Simulation summary

Mg3In in P63/mmc, (10-10) surface, ending in MgIn over 2 Mg by DFT-r2SCAN -> out-of-plane displacement of outer magnesium atoms (positive away from the slab centre) -0.04 Å, out-of-plane displacement of outer indium atoms (positive away from the slab centre) -0.08 Å
Ca2RuO4 in Pbca, (010) surface, ending in O over Ca by DFT-r2SCAN -> out-of-plane displacement of outer oxygen atoms (positive away from the slab centre) -0.06 Å